Computed values

Within r²SCAN, Ti5TaRh6 in Immm is found to have a Drude plasma energy ħΩ_p of 3.33 eV, an rms electron group velocity at E_F of 3.51 ×10⁵ m/s, an interconnect figure of merit ρλ of 19.0 ×10⁻¹⁶ Ω m², a minimum plasma frequency of 3.06 eV, a largest principal value of ω_p of 3.47 eV and a resistivity–mean free path product along the best axis of 14.5 ×10⁻¹⁶ Ω m².

CePtSi2 in Cmcm was studied in r²SCAN, where its Drude plasma energy ħΩ_p equals 2.86 eV, its rms electron group velocity at E_F equals 2.95 ×10⁵ m/s, its interconnect figure of merit ρλ equals 20.6 ×10⁻¹⁶ Ω m², its minimum plasma frequency equals 2.40 eV, its largest principal value of ω_p equals 3.11 eV and its resistivity–mean free path product along the best axis equals 17.9 ×10⁻¹⁶ Ω m².

Within r²SCAN, Zr2CoCu in Fm-3m is found to have a Drude plasma energy ħΩ_p of 4.24 eV, an rms electron group velocity at E_F of 4.39 ×10⁵ m/s, an interconnect figure of merit ρλ of 13.1 ×10⁻¹⁶ Ω m² and a spin polarization P of the electric current of 29 %.

Within r²SCAN, SmRu2 in P63/mmc is found to have a Drude plasma energy ħΩ_p of 3.58 eV, an rms electron group velocity at E_F of 2.92 ×10⁵ m/s, an interconnect figure of merit ρλ of 12.6 ×10⁻¹⁶ Ω m², a minimum plasma frequency of 3.53 eV, a largest principal value of ω_p of 3.68 eV and a resistivity–mean free path product along the best axis of 11.5 ×10⁻¹⁶ Ω m².

Within r²SCAN, CeGa2Al2 in I4/mmm is found to have a Drude plasma energy ħΩ_p of 4.95 eV, an rms electron group velocity at E_F of 6.02 ×10⁵ m/s, an interconnect figure of merit ρλ of 12.8 ×10⁻¹⁶ Ω m², a minimum plasma frequency of 4.57 eV, a largest principal value of ω_p of 5.62 eV and a resistivity–mean free path product along the best axis of 10.1 ×10⁻¹⁶ Ω m².

NbAu2 in P6/mmm was studied in r²SCAN, where its Drude plasma energy ħΩ_p equals 4.69 eV, its rms electron group velocity at E_F equals 7.31 ×10⁵ m/s, its interconnect figure of merit ρλ equals 17.5 ×10⁻¹⁶ Ω m², its minimum plasma frequency equals 2.97 eV, its largest principal value of ω_p equals 6.95 eV and its resistivity–mean free path product along the best axis equals 9.36 ×10⁻¹⁶ Ω m².

Within r²SCAN, YScPdAu in F-43m is found to have a Drude plasma energy ħΩ_p of 5.90 eV, an rms electron group velocity at E_F of 6.23 ×10⁵ m/s and an interconnect figure of merit ρλ of 9.14 ×10⁻¹⁶ Ω m².

Fe2PdAu in P4/mmm was studied in r²SCAN, where its Drude plasma energy ħΩ_p equals 5.78 eV, its rms electron group velocity at E_F equals 5.74 ×10⁵ m/s, its interconnect figure of merit ρλ equals 10.5 ×10⁻¹⁶ Ω m², its minimum plasma frequency equals 5.73 eV, its largest principal value of ω_p equals 5.81 eV and its resistivity–mean free path product along the best axis equals 10.1 ×10⁻¹⁶ Ω m².

Cu5Sn in F-43m was studied in r²SCAN, where its Drude plasma energy ħΩ_p equals 6.93 eV, its rms electron group velocity at E_F equals 7.76 ×10⁵ m/s and its interconnect figure of merit ρλ equals 8.59 ×10⁻¹⁶ Ω m².

AgSe2 in Pnnm was studied in r²SCAN, where its Drude plasma energy ħΩ_p equals 4.59 eV, its rms electron group velocity at E_F equals 6.56 ×10⁵ m/s, its interconnect figure of merit ρλ equals 15.7 ×10⁻¹⁶ Ω m², its minimum plasma frequency equals 4.17 eV, its largest principal value of ω_p equals 5.11 eV and its resistivity–mean free path product along the best axis equals 13.0 ×10⁻¹⁶ Ω m².

Mn6Ga5 in C2/m was studied in r²SCAN, where its Drude plasma energy ħΩ_p equals 1.48 eV, its rms electron group velocity at E_F equals 1.52 ×10⁵ m/s, its interconnect figure of merit ρλ equals 37.3 ×10⁻¹⁶ Ω m², its minimum plasma frequency equals 1.43 eV, its largest principal value of ω_p equals 1.53 eV and its resistivity–mean free path product along the best axis equals 35.4 ×10⁻¹⁶ Ω m².

Within r²SCAN, La3ZnSn3 in C2/m is found to have a Drude plasma energy ħΩ_p of 1.73 eV, an rms electron group velocity at E_F of 2.37 ×10⁵ m/s, an interconnect figure of merit ρλ of 42.4 ×10⁻¹⁶ Ω m², a minimum plasma frequency of 1.23 eV, a largest principal value of ω_p of 2.19 eV and a resistivity–mean free path product along the best axis of 28.5 ×10⁻¹⁶ Ω m².